Computed values

With r2SCAN+rVV10, we obtain for Cs3RbNp2Se6 (space group C2/m) a first-neighbor distance r(Np–Se) of 2.67 Å, a first-neighbor distance r(Rb–Se) of 3.31 Å and a first-neighbor distance r(Cs–Se) of 3.43 Å.
Calculations on a (0001) slab of ordered Hg2TiTe1.5S0.5 (space group P-3m1) with DFT-r2SCAN yield a γ_surf of 0.1 J m-2.
With r2SCAN+rVV10, we obtain for TlHfS2Cl (space group P21/m) a principal EFG component V_zz at the Tl site of -4.25 ×10²¹ V/m², a (V_xx − V_yy)/V_zz at the Tl site of 0.86, a principal EFG component V_zz at the Hf site of 2.49 ×10²¹ V/m², a (V_xx − V_yy)/V_zz at the Hf site of 0.38, an unsigned quadrupole coupling constant (QCC) of Hf of 203 MHz and a highest NQR transition frequency for Hf of 42.8 MHz.
Calculations on Zr3S5Te (space group P3m1) with r2SCAN+D3(BJ) (remark: without LO-TO splitting) yield a maximum zone-center phonon frequency (no LO-TO splitting) of 342 cm⁻¹.